Simulation summary

| Compound | Space group | Functional | DOS(EF) [per eV per atom] |
|---|---|---|---|
| BaRu₂Ge₂ | I4/mmm | r2SCAN | 0.37 |